Computed values

[r²SCAN] a-Co₅₅Mo₁₃B₁₅P₁₇ (remark: a learned potential made the glass): dens. = 8.032 g/cm3, mean coordination number = 11.4, average nearest-neighbor bond length = 2.446 angstrom, formation energy per atom (E_form) = -0.106 eV per atom
[r²SCAN] ordered Sr₀.₇₅Ca₀.₂₅O (Cmmm, no. 65): crystallographic density Dx = 4.67 g/cm3, ΔE vs. competing phases = 27 meV/atom, E_coh per atom = 5.36 eV per atom
[r2SCAN+rVV10] GeTa₂O₇ (C2, no. 5): crystallographic density Dx = 7.32 g/cm3, ΔE vs. competing phases = 58 meV/atom, E_coh per atom = 6.77 eV per atom
[r2SCAN+rVV10] non-crystalline (ZnO)₀.₇₈₈(In₂O₃)₀.₁₅₂(Al₂O₃)₀.₀₆₁ (remark: a learned potential made the glass): mass density ρm = 5.77 g/cm3
[r²SCAN] La8In (I4/mmm): crystallographic density Dx = 6.34 g/cm3, DOS(EF) = 1.32 per eV per atom
[r2SCAN+rVV10] Mg₂Zn₃As₂Te₂ (P-42₁m, no. 113): crystallographic density Dx = 4.74 g/cm3, ΔE vs. competing phases = 77 meV/atom, E_coh per atom = 2.71 eV per atom
[r²SCAN] Co3C2 (P63/mmc): crystallographic density Dx = 5.80 g/cm3, ΔE vs. competing phases = 310 meV/atom, E_coh per atom = 5.57 eV per atom, DOS(EF) = 0.59 per eV per atom
[r²SCAN] Sc₃AlB₄ (Pmmm, no. 47): crystallographic density Dx = 3.50 g/cm3, ΔE vs. competing phases = 36 meV/atom, E_coh per atom = 5.82 eV per atom, DOS(EF) = 0.26 per eV per atom
[r2SCAN+rVV10] BaLa₂MgO₅ (I4/mcm, no. 140): crystallographic density Dx = 6.28 g/cm3, ΔE vs. competing phases = 22 meV/atom, E_coh per atom = 6.34 eV per atom
[r2SCAN+U] Cu2Fe3P6TeO24 (P1): crystallographic density Dx = 3.71 g/cm3
[rev-vdW-DF2] CaCu₂ZnO₄ (Pmmm, no. 47): crystallographic density Dx = 4.953 g/cm3, average nearest-neighbor distance = 2.018 angstrom, length of lattice vector a = 3.270 angstrom, cell length b = 5.497 angstrom, unit cell dimension c = 5.530 angstrom, avg. NN distance at the Ca site (8 neighbors) = 2.519 angstrom
[r²SCAN] ScMn₃Si (P4/nmm, no. 129): crystallographic density Dx = 5.02 g/cm3, ΔE vs. competing phases = 44 meV/atom, E_coh per atom = 4.04 eV per atom, DOS(EF) = 0.53 per eV per atom
[r²SCAN] Ba₄In₂P (I4/mmm, no. 139): crystallographic density Dx = 5.01 g/cm3
[r2SCAN+rVV10] PdIn₂GeTe₅ (P6₃/mmc, no. 194): crystallographic density Dx = 5.83 g/cm3, ΔE vs. competing phases = 272 meV/atom, E_coh per atom = 3.01 eV per atom, DOS(EF) = 0.37 per eV per atom
[r2SCAN+rVV10] CuNCO (Cmcm): crystallographic density Dx = 3.530 g/cm3, average nearest-neighbor distance = 1.381 angstrom, length of lattice vector a = 4.003 angstrom, cell length b = 9.965 angstrom, unit cell dimension c = 4.980 angstrom, avg. NN distance at the Cu site (2 neighbors) = 1.930 angstrom
[r2SCAN+rVV10] PdZnIn (Pnma, no. 62): crystallographic density Dx = 9.48 g/cm3, ΔE vs. competing phases = 47 meV/atom, E_coh per atom = 3.34 eV per atom, DOS(EF) = 0.26 per eV per atom
[r²SCAN] Sr₁₁Mg₂Si₁₀ (C2/m, no. 12): crystallographic density Dx = 3.33 g/cm3, ΔE vs. competing phases = 7 meV/atom, E_coh per atom = 3.55 eV per atom, DOS(EF) = 0.14 per eV per atom
[r²SCAN] Li2HgSiO4 (Pnma): crystallographic density Dx = 5.65 g/cm3, ΔE vs. competing phases = 21 meV/atom, E_coh per atom = 4.59 eV per atom
[PBEsol] La₂YSb₂ (Pnma, no. 62): crystallographic density Dx = 6.32 g/cm3, ΔE vs. competing phases = 135 meV/atom, DOS(EF) = 1.00 per eV per atom
[r2SCAN+rVV10] amorphous Ge49Sb19Te32 (remark: a learned potential made the glass): mass density ρm = 5.63 g/cm3
[r²SCAN] HgTl₅Te₂ (Pbam, no. 55): crystallographic density Dx = 9.59 g/cm3, ΔE vs. competing phases = 38 meV/atom, E_coh per atom = 2.17 eV per atom, DOS(EF) = 0.25 per eV per atom
[r2SCAN+rVV10] W4Te2Se3S3 (R3m): crystallographic density Dx = 8.68 g/cm3, ΔE vs. competing phases = 29 meV/atom, E_coh per atom = 5.23 eV per atom
[r²SCAN] TaTiW2 (P4/mmm), 1 + 1 superlattice: crystallographic density Dx = 15.06 g/cm3, average nearest-neighbor distance = 2.774 angstrom, length of lattice vector a = 4.528 angstrom, unit cell dimension c = 3.207 angstrom, average nearest-neighbor distance around Ti (CN = 8) = 2.774 angstrom, average nearest-neighbor distance around Ta (CN = 8) = 2.774 angstrom
[r²SCAN] a-Fe₆₅Sc₁₁P₁₈C₆ (remark: a learned potential made the glass): mass density ρm = 6.20 g/cm3